Simulation summary

Compound, Space group, Theory, Result
Ge7Si3, R3m, GFN1-xTB (tight binding), volume of the conventional unit cell (hexagonal axes) 708.5 Å³; number of formula units Z 3
MoZn, Cmme, GGA-PBEsol, unit cell volume (8 atoms) 117.0 Å³; volume per atom 14.63 Å³